Computed values

Q: What does GGA-PBEsol give for SrZn2Cl5F (Cm, #8) (remark: doubtful: the cell and its end members may not have kept one structure)?
A: The energy of mixing from SrZn2F6 and SrZn2Cl6 in the C2/m structure is 27.34 meV/atom.